DFT results

Crystal & Symmetry & System & Method & Remark & Result \\
\hline
hexagonal BaZn(CO$_{3}$)F$_{2}$ & P6$_{3}$/m & oxygen vacancy ($\mathrm{V_{O}}$), at the chemical potential limit most favorable to the defect & r2SCAN with HSE06 band edges & further charges may be stable & E$_{f}$(q = +2, E$_{F}$ = E$_{VBM}$) -3.50 eV; E$_{f}$(q = +1, E$_{F}$ = E$_{VBM}$) -0.48 eV; E$_{f}$(q = 0, E$_{F}$ = E$_{VBM}$) 2.04 eV; E$_{f}$(q = -1, E$_{F}$ = E$_{VBM}$) 8.10 eV; E$_{f}$(q = -2, E$_{F}$ = E$_{VBM}$) 14.82 eV \\
InAl3P3As & Pmm2 & +1.5% biaxial strain in the (001) plane & r2SCAN+D3(BJ) & - & ΔE vs. the undeformed cell 3.675 meV/atom; ⟨σ$_{∥}$⟩ (tension positive) 1.754 GPa \\
LaCo6As4 & P-6m2 & - & r²SCAN & - & DOS-weighted average of E − E$_{F}$ over occupied As 4s states -12.13 eV; As 4p orbital occupancy per atom 3.7; DOS-weighted average of E − E$_{F}$ over occupied As 4p states -4.67 eV \\
Zr$_{x}$Hf$_{1-x}$CuSi$_{2}$ (x = 0.75) & P4/nmm & random solid solution & r²SCAN & - & mean nearest-neighbour Zr–Cu distance 3.03 Å; mean nearest-neighbour Zr–Si distance 2.79 Å; mean nearest-neighbour Hf–Cu distance 3.02 Å; mean nearest-neighbour Hf–Si distance 2.77 Å \\
orthorhombic Fe$_{2}$CuGe$_{2}$ & Pmma & - & r²SCAN & - & mean net atomic charge of Fe from Bader analysis 0.20 e; mean net atomic charge of Cu from Bader analysis -0.04 e; mean net atomic charge of Ge from Bader analysis -0.18 e \\
2H-barium nickelate & P6_3/mmc, hexagonal & N_{O} center, growth conditions giving the lowest defect formation energy & r2SCAN with HSE06 band edges & - & defect formation energy E^f for a mid-gap Fermi level 3.31 eV \\
La3AuZn2 & P4/mmm & - & r²SCAN & - & d$_{NN}$(La–Zn) 3.22 Å; d$_{NN}$(La–Au) 3.26 Å \\
trigonal SrGaGe$_{2}$ & P$\bar{3}$m1 & (10$\bar{1}$2) face & r2SCAN+rVV10 & - & surface energy per unit area 0.64 J m⁻² \\
monoclinic Li$_{3}$MnSbO$_{6}$ & C2 & - & r2SCAN+U & - & average electron effective mass 7.20 m_e \\
tetragonal Rb$_{2}$AgCl$_{2}$F$_{2}$ & I4/mmm & - & r²SCAN & - & CIE L* 33; CIELAB a* -2; b* value -4; C* (CIELAB color) 4 \\
4H-SiC & - & oxygen–vacancy pair moving on the carbon sublattice, doubly positive & CCSD(T) embedded in RPA+ & The region's orbitals weren't clearly set apart from the rest in both structures, so the two regions may not be alike; this method missed its lab check & ΔE$_{m}$ for migration in the (0 0 1) plane 4.15 eV \\
orthorhombic Sr$_{2}$AuNpS$_{5}$ & Cmc2$_{1}$ & - & r²SCAN & - & density of states at the Fermi energy including spin-orbit interaction 0.34 per eV per atom \\
rhombohedral KNbO$_{3}$ & R3m & - & GGA-PBEsol & - & lowest optical-branch frequency at the BZ center (negative for an imaginary mode) 177.5 cm^-1 \\
orthorhombic SrZnIn$_{4}$ & Cmcm & - & r²SCAN & - & ε$_{2}$ at 3 eV excluding the intraband (Drude) term 11; ε$_{2}$ at 5 eV excluding the intraband (Drude) term 2.8 \\
monoclinic NbV$_{4}$N$_{2}$ & C2/m & - & r²SCAN & - & ω$_{p}$ 4.14 eV; root-mean-square Fermi velocity 3.34 ×10⁵ m/s; interconnect figure of merit ρλ 10.4 ×10⁻¹⁶ Ω m²; smallest intraband plasma frequency 3.42 eV; ħω_p (max) 4.67 eV; figure of merit ρλ along the optimal transport axis 8.70 ×10⁻¹⁶ Ω m² \\
AgPdF6 & P-1 & at 300 K & r²SCAN & - & median heat-carrier MFP 12 nm; median group velocity of heat-carrying phonons 2.0 km s⁻¹; median lifetime of heat-carrying phonons 5.8 ps \\
Ag2In2Ga & C2/m & - & r²SCAN & - & reflectivity at 450 nm 80 %; reflectivity at 550 nm 81 %; reflectivity at 633 nm 80 %; reflectivity at 650 nm 80 % \\
tetragonal TmRu$_{2}$Ge$_{2}$ & I4/mmm & - & r²SCAN & - & Tm 5d projected DOS at the Fermi level (states/eV per Tm atom) 0.47; Ru 4d projected DOS at the Fermi level (states/eV per Ru atom) 0.58; Ge 4s projected DOS at the Fermi level (states/eV per Ge atom) 0.031; Ge 4p projected DOS at the Fermi level (states/eV per Ge atom) 0.15 \\
tetragonal BeCuSn$_{2}$As$_{4}$ & I$\bar{4}$ & - & PET-MAD-S 1.6 (machine-learned potential) & - & Voigt–Reuss–Hill shear modulus 29.63 GPa; isotropic Young's modulus in the Voigt–Reuss–Hill (VRH) scheme 77.13 GPa; elastic tensor component C$_{11}$ 87.27 GPa; elastic tensor component C$_{12}$ 51.34 GPa; elastic tensor component C$_{13}$ 52.97 GPa; elastic tensor component C$_{33}$ 94.56 GPa \\
film of Ca$_{3}$VN$_{3}$(001) on Ga$_{2}$Te$_{5}$(101) & - & - & r2SCAN+rVV10 with HSE06 band edges & - & ΔE$_{v}$ (film relative to the substrate) -0.38 eV; ΔE$_{c}$ (film relative to the substrate) 0.03 eV \\
tetragonal ScTaPt$_{6}$ & P4/mmm & - & r²SCAN & - & ρλ along the worst axis 67.7 ×10⁻¹⁶ Ω m² \\
BiNiNpO6 & P-31c & - & r2SCAN+U & - & mean atomic volume 13.7 Å3/atom \\
trigonal Ta$_{9}$Ir$_{8}$AuGa$_{2}$Ge$_{7}$ & P3m1 & - & r²SCAN & - & ρ 13.72 g cm⁻³; energy above the lowest-energy combination of other phases 16 meV/atom; cohesive energy of the solid 6.73 eV per atom \\
corundum-type Mg$_{4}$Nb$_{2}$O$_{9}$ & - & chlorine-on-oxygen substitution ($\mathrm{Cl_{O}}$), at (x, y, z) = (0.03, 0.35, 0.92), Wyckoff 12g & r2SCAN with HSE06 band edges & - & transition level ε(+/0) measured from the VBM 4.19 eV; transition level ε(0/-) measured from the VBM 4.55 eV \\